Calculated properties

* CaSrGe in F4̄3m, no. 216: TASK theoretical band gap 1.1 eV
* ScH₂Cl in R3̄m, no. 166: HSE06 hybrid DFT theoretical band gap 0.8 eV
* As₂Sb₂Se₃Te₃ in P2/m, no. 10: HSE06+D3(BJ) theoretical band gap 0.4 eV
* SrAuScTe₃ in P2₁/m, no. 11: r2SCAN+rVV10 theoretical band gap 0.3 eV
* AlCu₅ in P2/m, no. 10: optB86b-vdW theoretical band gap 0.0 eV
* Cs₃WCl₇ in P4/mbm, no. 127: HSE06 hybrid DFT theoretical band gap 1.4 eV
* BaTb2ZnO5 in Pnma: HSE06 hybrid DFT (remark: 4f levels left out) theoretical band gap 4.6 eV
* LaPd4Al2 in I4/mmm: vdW-DF2 theoretical band gap 0.0 eV
* Ba₂Br₃Cl in P4̄m2, no. 115: r2SCAN+rVV10 theoretical band gap 5.2 eV
* CaScTaAu₂ in I4̄m2, no. 119: HISS theoretical band gap 0.0 eV
* Mg₅PdAu₂Sn₂ in P4/mbm, no. 127: r2SCAN meta-GGA theoretical band gap 0.0 eV
* InCdVBr₆ in P312, no. 149, on the lattice of InMnVBr6: PBEsol+DMFT theoretical band gap 0.0 eV
* BaBi in P6̄2m, no. 189: M05-2X theoretical band gap 2.6 eV
* Ba3CaTa4Ir4 in I4mm: DFT-LDA theoretical band gap 0.0 eV
* Ba2CrTaSO5 in I4mm: HSE06 hybrid DFT (remark: not the ground state) theoretical band gap 2.5 eV
* Zr3GeO8 in I-42m: ωB97X theoretical band gap 10.9 eV